Q: What does PET-OMat-S (machine-learned potential) give for Zn3InAlSe6 (space group R3)?
A: The volume of the unit cell (hexagonal axes, 33 atoms) is 846.3 Å³ and the volume per atom is 25.64 Å³.

Task: estimate the PET-OMAD-S (machine-learned potential) result for B3PAsSb (space group P3m1).
Answer: volume of the unit cell (Z = 1) 85.57 Å³

Q: What does r²SCAN give for Sc4Ir7Si6 (space group Im-3m)?
A: The volume of the unit cell (34 atoms) is 516.5 Å³.

Task: estimate the r²SCAN+U result for Li2CrCl4 (space group C2/c).
Answer: volume of the unit cell (Z = 4) 574.6 Å³